## HfNb2Se6 (space group P-31m)
rVV10 results
lowest Γ-point phonon frequency excluding acoustic modes (imaginary reported as negative): 76.86 cm-1

## GeSiCSn (space group #160)
r2SCAN meta-GGA results
lowest Γ-point phonon frequency excluding acoustic modes (imaginary reported as negative): 94.02 cm-1

## RbCeS₂ (space group #166), ε_[11̄00] = -1.2%, uniaxial
DFT (PBEsol) results
lowest Γ-point phonon frequency excluding acoustic modes (imaginary reported as negative): 71.43 cm-1

## MgTiO₃ (space group #62), lattice parameters set to MgSiO₃ values
r2SCAN meta-GGA results
lowest Γ-point phonon frequency excluding acoustic modes (imaginary reported as negative): -113.5 cm-1
one-third of the trace of the high-frequency dielectric tensor: 5.432
static refractive index n(0) averaged over directions: 2.331
observed: unstrained MgTiO3 (geikielite (hexagonal), R-3): refractive index 2.19 (mean index)

## TiSe (space group P63/mmc), -0.5% uniaxial strain along [0001]
DFT-LDA results
lowest Γ-point phonon frequency excluding acoustic modes (imaginary reported as negative): 178.8 cm-1

## GeAs (space group #107)
PET-OMat-S (machine-learned potential) results
lowest Γ-point phonon frequency excluding acoustic modes (imaginary reported as negative): 145.8 cm-1

## Ag₂HgGeS₂Te₂ (space group #5), ε_[010] = -3%, uniaxial
r2SCAN meta-GGA results
lowest Γ-point phonon frequency excluding acoustic modes (imaginary reported as negative): 23.41 cm-1

## SnSi2O6 (space group Ima2)
r2SCAN meta-GGA results
lowest Γ-point phonon frequency excluding acoustic modes (imaginary reported as negative): -62.40 cm-1

## Cu2ZnSnSe3Te (space group Cm), +2.4% biaxial strain in the (001) plane, other dimensions held
PET-MAD-S 1.6 (machine-learned potential) results
lowest Γ-point phonon frequency excluding acoustic modes (imaginary reported as negative): 62.58 cm-1

## Li₂BeSnSe₄ (space group #82)
PET-OMAD-S (machine-learned potential) results
lowest Γ-point phonon frequency excluding acoustic modes (imaginary reported as negative): 68.51 cm-1

## BaBi₂Te₄ (space group #166)
DFT-LDA results
lowest Γ-point phonon frequency excluding acoustic modes (imaginary reported as negative): 33.83 cm-1

## GdNiAs (space group #194), lattice parameters set to LaNiAs values
DFT (PBEsol) results
lowest Γ-point phonon frequency excluding acoustic modes (imaginary reported as negative): 72.11 cm-1